Calculated properties

Crystal  Symmetry  Method  Result
AlGa3SbAs3  Pm  PET-OMat-S (machine-learned potential)  lowest optical-branch frequency at the BZ center (negative for an imaginary mode) 44.76 cm-1
Rb2CuC2O6  C2/m  r2SCAN+U  enthalpy of formation -1.67 eV atom⁻¹
La2AgCuO2Se2  P-4m2  r2SCAN  principal EFG component V_zz at the Ag site -1.06 ×10²¹ V/m²; electric field gradient asymmetry η at the silver nucleus 0.00; principal EFG component V_zz at the La site 9.43 ×10²¹ V/m²; electric field gradient asymmetry η at the lanthanum nucleus 0.01; La quadrupolar coupling constant C_Q (absolute value) 47.0 MHz; frequency of the uppermost La NQR line 10.1 MHz
Ca2MnS3  Pnma  r2SCAN  electron effective mass m_n* (density of states) 0.78 mₑ; effective density of states for electrons at T = 300 K 1.7e+19 per cm³; E(next same-spin CB) − E(lowest CB) 0.03 eV; effective mass of a hole (m*_h) 7.4 mₑ; density of states effective mass of holes 8.6 mₑ; valence band effective density of states N_v at 300 K 6.3e+20 per cm³